DFT results

Experimentally, Mg2Ge (Fm-3m) has a formation enthalpy of -0.398 eV/atom (cubic, 298 K). At the HSE06+D3 level, antifluorite dimagnesium germanide in Fm-3m shows a formation energy per atom of -0.34 eV/atom.
At the r²SCAN+rVV10 level, zinc tin zirconium aluminum oxide glass (Sn/(Zn+Sn+Zr+Al) = 0.28, Zr/(Zn+Sn+Zr+Al) = 0.22, Al/(Zn+Sn+Zr+Al) = 0.21) (remark: a learned potential made the glass) shows a clamped-ion relative permittivity of 3.96 and an ε_static of 14.8.